First-principles data

At the r2SCAN level, BiVO4 (P21/c) shows a cell volume V of 355.9 Å³, a number of formula units Z of 4 and a volume per atom of 14.83 Å³.